DFT results

substitutional C on the Si site at the C49-TiSi$_2$(021)/Si(110) interface, 1.19×10¹⁴ per cm² by r2SCAN (remark: the contact is strongly strained; an idealized interface; this method failed its lab check) → segregation energy (from the interior of Si) -0.88 eV, segregation energy (from the interior of C49-TiSi2) -1.51 eV, partition energy (inside C49-TiSi2 less inside Si) 0.63 eV
(010)-oriented TiSi contact on (110)-oriented silicon, with sulfur substituted for silicon at the interface, 0.8×10¹⁴ per cm² by r2SCAN (remark: the contact is strongly strained; an idealized interface; this method failed its lab check) → segregation energy (from the interior of Si) -2.50 eV, segregation energy (from the interior of TiSi) -1.03 eV
Bi_Ge or Bi_Si at the interface between Si and the Si$_{0.75}$Ge$_{0.25}$(001) substrate, 1.66×10¹⁴ per cm² by HSE06 (remark: the alloy is an ordered stand-in) → segregation energy (from the interior of Si0.75Ge0.25) 0.00 eV, segregation energy (from the interior of Si) -0.03 eV, partition energy (inside Si less inside Si0.75Ge0.25) 0.02 eV
iron interstitial defect at the interface of SiO$_2$ with silicon (001), abrupt model, 0.84×10¹⁴ per cm² by r2SCAN (remark: an idealized interface; this method failed its lab check) → segregation energy (from the interior of Si) 0.17 eV, potential step from the dopant (rise of SiO2's bands against Si's) -0.04 eV
interfacial O interstitial, NiSi$_{0.5}$Ge$_{0.5}$(010) on Si$_{0.5}$Ge$_{0.5}$(001), 1.62×10¹⁴ per cm² by HSE06 (remark: another sort of site lies lower; an idealized interface; the same calculation in r2SCAN failed its lab check) → segregation energy (from the interior of Si0.5Ge0.5) -0.35 eV, segregation energy (from the interior of NiSi0.5Ge0.5) -3.02 eV, partition energy (inside NiSi0.5Ge0.5 less inside Si0.5Ge0.5) 2.67 eV, shift of the electron barrier (doped less clean) 0.04 eV
interfacial O interstitial in the C49-TiSi$_2$(021)/Si(110) contact, 1.19×10¹⁴ per cm² by r2SCAN (remark: another sort of site lies lower; the contact is strongly strained; an idealized interface; this method failed its lab check) → segregation energy (from the interior of Si) -1.63 eV, segregation energy (from the interior of C49-TiSi2) -3.41 eV, partition energy (inside C49-TiSi2 less inside Si) 1.78 eV
phosphorus occupying Ge or Si lattice sites at the interface of Si$_{0.5}$Ge$_{0.5}$ on (110)-oriented silicon, 0.6×10¹⁴ per cm² by r2SCAN (remark: the alloy is an ordered stand-in) → segregation energy (from the interior of Si) -0.01 eV, segregation energy (from the interior of Si0.5Ge0.5) 0.02 eV
(001)-oriented ZrSi contact on (111)-oriented silicon, with boron substituted for silicon at the interface, 1.95×10¹⁴ per cm² by r2SCAN (remark: a nearly equal site gives another shift; the contact is strongly strained; the reference site may not be converged; a lone dopant may differ; an idealized interface; this method failed its lab check) → segregation energy (from the interior of Si) -0.69 eV, segregation energy (from the interior of ZrSi) -0.53 eV, partition energy (inside ZrSi less inside Si) -0.16 eV
(212)-oriented NiSi contact on (001)-oriented silicon, with boron substituted for silicon at the interface, 0.56×10¹⁴ per cm² by r2SCAN (remark: the contact is strongly strained; an idealized interface; this method failed its lab check) → segregation energy (from the interior of Si) -0.39 eV, segregation energy (from the interior of NiSi) -0.92 eV
Zr in place of Pt at the interface of PtSi(110) on Si0.5Ge0.5(111), 1.25×10¹⁴ per cm² by r2SCAN (remark: another sort of site lies lower; an idealized interface; this method failed its lab check) → segregation energy (from the interior of PtSi) -0.79 eV
Mg in place of Ga at the interface of InAs on GaSb(001), 1.33×10¹⁴ per cm² by r2SCAN → segregation energy (from the interior of GaSb) -0.05 eV
interfacial Cl interstitial, TiGe$_2$(010) on Ge(001), 1.24×10¹⁴ per cm² by HSE06 (remark: another sort of site lies lower; the contact is strongly strained; an idealized interface; the same calculation in r2SCAN failed its lab check) → segregation energy (from the interior of Ge) -3.04 eV, segregation energy (from the interior of TiGe2) -3.79 eV, partition energy (inside TiGe2 less inside Ge) 0.75 eV